Calculated properties

At the PET-OMAD-S (machine-learned potential) level, silica (SiO$_2$) [C222$_1$, No. 20] (pressure: 4 GPa) shows a shear modulus (VRH average) of 24.87 GPa, a Young's modulus (Voigt–Reuss–Hill average) of 60.93 GPa, a VRH Poisson's ratio of 0.225, a longitudinal wave velocity of the polycrystalline aggregate of 5.236 km/s, a speed of sound (shear waves, polycrystal) of 3.119 km/s and a Debye characteristic temperature from elastic data of 437.1 K. When SiO2 (amorphous) at ambient pressure is measured, the longitudinal speed of sound is 5.95 km/s. When SiO2 (amorphous, fused silica) at ambient pressure is measured, the shear modulus is 32 GPa. When SiO2 (amorphous, vitreous) at ambient pressure is measured, the Young's modulus is 73 GPa (298 K) and the Poisson's ratio is 0.17 (298 K). When SiO2 (hexagonal) at ambient pressure is measured, the Debye temperature is 602 K (from elastic constants). When SiO2 (α-quartz, P3121) at ambient pressure is measured, the transverse speed of sound is 3.94 km/s.
At the r²SCAN level, Pt$_2$Ca$_3$Ba$_2$ [C2/m, No. 12] shows an electronic DOS at the Fermi energy of 0.52 per eV per atom.